DFT results

Crystal	Symmetry	Method	Result
Ta$_2$ZnC	No. 194	r²SCAN	unit cell volume (Z = 2) 113.8 Å³
ZrAl	No. 62	HSE06	unit cell volume (8 atoms) 154.3 Å³; volume per atom 19.29 Å³
MgCdS$_2$	No. 123	revPBE+D3(BJ)	unit cell volume 74.41 Å³; number of formula units Z 1; volume per atom 18.60 Å³
Ba$_3$FeMo$_2$O$_{12}$	No. 15	r²SCAN	unit cell volume (Z = 4) 1179 Å³; volume per atom 16.38 Å³
InCu$_2$Sb	No. 166	MS0	unit cell volume (hexagonal axes) 223.7 Å³; number of formula units Z 3
TaTiRu3Co3	P-4m2	SevenNet-0 (machine-learned potential)	unit cell volume 106.8 Å³; number of formula units Z 1
Ca2Nb2O7	Fd-3m	PBEsol	unit cell volume (Z = 8) 1126 Å³
Ti$_2$W	No. 139	r²SCAN	unit cell volume (6 atoms) 99.84 Å³; volume per atom 16.64 Å³